First-principles data

crystal & space group & functional & adsorption energy of N by RPBE [eV] \\
\hline
C2PaPr (10-14) & R-3m & RPBE & -1.11 \\
N4Pr2TaTb & C2/c & RPBE & 0.27 \\